{"compound": "Ti2GaC MAX phase", "space_group": "P63/mmc", "system": "element: Ga", "method": "r2SCAN, harmonic", "minimum optical phonon frequency at q = 0 (r2SCAN, imaginary given as negative) [cm^-1]": 95, "highest optical phonon frequency at the Gamma point calculated with r2SCAN without LO/TO splitting [cm^-1]": 648, "r2SCAN minimum phonon frequency ω_min over cell-doubling modes (< 0 if imaginary) [cm^-1]": 55, "r2SCAN most negative phonon frequency (0 if no imaginary modes) [cm^-1]": 0, "ω_max (r2SCAN) [cm^-1]": 680, "avg. phonon freq. (DFT, r2SCAN) [cm^-1]": 328}